Zn2PtO4 (Cmmm)
functional: PBEsol
mean electron mass: 0.29 electron masses